DFT results

At the r²SCAN with HSE06 band edges level, a B vacancy in rhombohedral BaHf(BO3)2 (R-3c) (Δμ at the growth limit of lowest defect ΔHf) (remark: further charges may be stable) shows a defect formation energy E^f for a mid-gap Fermi level of 2.26 eV.